Simulation summary

We ran HSE06 + SOC on mobile holes (h⁺) in K2(HCO3)F·H2O [P21/m] (remark: The holes are so heavy that they may hop rather than move in bands, which the calculation assumes) and found that its Seebeck coefficient at 600 K (doping 1e+18 per cm³) is 827 μV/K, its Seebeck coefficient at 600 K (doping 1e+19 per cm³) is 629 μV/K, its Seebeck coefficient at 600 K (doping 1e+20 per cm³) is 430 μV/K and its Seebeck coefficient at 600 K (doping 1e+21 per cm³) is 226 μV/K. When electron carriers in barium monoaluminate [Ama2] is calculated with r2SCAN + SOC, the Seebeck coefficient at 600 K (doping 1e+18 per cm³) is -486 μV/K, the Seebeck coefficient at 600 K (doping 1e+19 per cm³) is -291 μV/K and the Seebeck coefficient at 600 K (doping 1e+20 per cm³) is -119 μV/K. We ran HSE06 + SOC on mobile holes (h⁺) in C2H8Li2N10O3 [P-1] (remark: The holes are so heavy that they may hop rather than move in bands, which the calculation assumes) and found that its Seebeck coefficient at 600 K (doping 1e+18 per cm³) is 750 μV/K, its Seebeck coefficient at 600 K (doping 1e+19 per cm³) is 551 μV/K, its Seebeck coefficient at 600 K (doping 1e+20 per cm³) is 352 μV/K and its Seebeck coefficient at 600 K (doping 1e+21 per cm³) is 142 μV/K. When holes in Ag4HgGe2S7 [Cc] is calculated with r2SCAN + SOC (remark: The undoped crystal's own electrons and holes change the coefficient by 10 μV/K or more up to 10¹⁹ per cm³ at 900 K, and the second set's often at heavier doping and lower temperature too. Those values, of which some even have their sign reversed, hang on the gap, and on giving electrons and holes the same relaxation time. r2SCAN usually makes a gap too narrow. HSE06 gives these bands a gap of 1.62 eV), the Seebeck coefficient at 600 K (doping 1e+18 per cm³) is 659 μV/K, the Seebeck coefficient at 600 K (doping 1e+19 per cm³) is 462 μV/K, the Seebeck coefficient at 600 K (doping 1e+20 per cm³) is 265 μV/K and the Seebeck coefficient at 600 K (doping 1e+21 per cm³) is 82 μV/K. We ran HSE06 + SOC on electron carriers in MgBi2Se4 [R-3m] and found that its Seebeck coefficient at 600 K (doping 1e+18 per cm³) is -384 μV/K, its Seebeck coefficient at 600 K (doping 1e+19 per cm³) is -204 μV/K and its Seebeck coefficient at 600 K (doping 1e+20 per cm³) is -71 μV/K. We ran HSE06 + SOC on mobile holes (h⁺) in Al2InN3 [Cmc21] and found that its Seebeck coefficient at 600 K (doping 1e+18 per cm³) is 797 μV/K, its Seebeck coefficient at 600 K (doping 1e+19 per cm³) is 599 μV/K, its Seebeck coefficient at 600 K (doping 1e+20 per cm³) is 404 μV/K and its Seebeck coefficient at 600 K (doping 1e+21 per cm³) is 220 μV/K. We ran r2SCAN + SOC on mobile holes (h⁺) in PdK2C2 [P-3m1] and found that its Seebeck coefficient at 600 K (doping 1e+18 per cm³) is 773 μV/K, its Seebeck coefficient at 600 K (doping 1e+19 per cm³) is 575 μV/K, its Seebeck coefficient at 600 K (doping 1e+20 per cm³) is 376 μV/K and its Seebeck coefficient at 600 K (doping 1e+21 per cm³) is 178 μV/K. When mobile holes (h⁺) in barium zinc tantalum oxide [P-3m1] is calculated with r2SCAN + SOC, the Seebeck coefficient at 600 K (doping 1e+18 per cm³) is 847 μV/K, the Seebeck coefficient at 600 K (doping 1e+19 per cm³) is 649 μV/K, the Seebeck coefficient at 600 K (doping 1e+20 per cm³) is 450 μV/K and the Seebeck coefficient at 600 K (doping 1e+21 per cm³) is 254 μV/K. When electron carriers in zincospiroffite (Zn2Te3O8) is calculated with HSE06 + SOC, the Seebeck coefficient at 600 K (doping 1e+18 per cm³) is -723 μV/K, the Seebeck coefficient at 600 K (doping 1e+19 per cm³) is -525 μV/K, the Seebeck coefficient at 600 K (doping 1e+20 per cm³) is -327 μV/K and the Seebeck coefficient at 600 K (doping 1e+21 per cm³) is -129 μV/K. We ran r2SCAN + SOC on electrons in HfS2 [R-3m] (remark: The undoped crystal's own electrons and holes change the coefficient by 10 μV/K or more up to 10¹⁸ per cm³ at 900 K, and the second set's often at heavier doping and lower temperature too. Those values hang on the gap, and on giving electrons and holes the same relaxation time. r2SCAN usually makes a gap too narrow. HSE06 gives these bands a gap of 1.80 eV) and found that its Seebeck coefficient at 600 K (doping 1e+18 per cm³) is -664 μV/K, its Seebeck coefficient at 600 K (doping 1e+19 per cm³) is -466 μV/K, its Seebeck coefficient at 600 K (doping 1e+20 per cm³) is -272 μV/K and its Seebeck coefficient at 600 K (doping 1e+21 per cm³) is -106 μV/K. When mobile holes (h⁺) in Mg2BaSi2O7 [C2/c] is calculated with HSE06 + SOC (remark: The holes are so heavy that they may hop rather than move in bands, which the calculation assumes), the Seebeck coefficient at 600 K (doping 1e+18 per cm³) is 794 μV/K, the Seebeck coefficient at 600 K (doping 1e+19 per cm³) is 596 μV/K, the Seebeck coefficient at 600 K (doping 1e+20 per cm³) is 398 μV/K and the Seebeck coefficient at 600 K (doping 1e+21 per cm³) is 203 μV/K. We ran r2SCAN + SOC on electron carriers in hexahydroborite (Ca[B(OH)4]2·2H2O) and found that its Seebeck coefficient at 600 K (doping 1e+18 per cm³) is -506 μV/K, its Seebeck coefficient at 600 K (doping 1e+19 per cm³) is -310 μV/K and its Seebeck coefficient at 600 K (doping 1e+20 per cm³) is -133 μV/K.